When Y4ZnTe3 (space group Cmmm) is calculated with r2SCAN+rVV10, the volume of the unit cell is 451.0 Å³ and the number of formula units Z is 2. When monoclinic thallium gallium diselenide is calculated with vdW-DF2, the cell volume is 2056 Å³, the number of atoms in the cell is 64 and the volume per atom is 32.12 Å³. We ran r2SCAN+SOC on Mg$_3$AgGa$_2$Al$_3$ (space group P-62m, no. 189) and found that its unit cell volume is 164.4 Å³ and its number of formula units Z is 1. We ran r²SCAN on trigonal silver dicyanamide (AgC$_2$N$_3$) and found that its cell volume V (18 atoms) is 257.5 Å³. When niobium phosphide (NbP) (space group Pnma, no. 62) is calculated with HSE, the unit cell volume is 119.2 Å³ and the number of formula units Z is 4. We ran r²SCAN on La$_3$CoGe$_3$ (space group C2/m, no. 12) and found that its unit-cell volume is 685.7 Å³ and its number of formula units Z is 4. We ran HSE on WAs (space group Pnma, no. 62) and found that its unit cell volume is 128.4 Å³ and its number of formula units Z is 4. When AgCuHgSiSe$_4$ (space group I-4, no. 82) is calculated with optPBE-vdW, the unit cell volume (Z = 2) is 405.6 Å³. When GaAlSb$_2$ (space group P3m1, no. 156) is calculated with revPBE+D3(BJ), the volume of the conventional unit cell is 113.8 Å³ and the number of formula units Z is 1. When ScYN2 (space group C2/m) is calculated with PET-OMAD-S (machine-learned potential), the volume of the unit cell (Z = 6) is 306.7 Å³. When Sn$_2$GeSiO$_8$ (space group I-4, no. 82) is calculated with MACE-MPA-0 (machine-learned potential), the unit cell volume is 249.8 Å³, the number of formula units Z is 2 and the volume per atom is 10.41 Å³. We ran PET-MAD-S 1.6 (machine-learned potential) on Pb3Sn3Se2Te4 (space group C2/m) and found that its unit-cell volume (24 atoms) is 777.0 Å³.